Computed values

[r2SCAN+rVV10] Tl3Cr2USe6 (C2/m): states at the Fermi level = 0.33 per eV per atom
[r2SCAN meta-GGA] Ir₃Si (#140), Hf_Ir defect (13-fold site), 1 out of 24: density of states within about 0.4 eV of the Fermi level = 0.525 states/eV per atom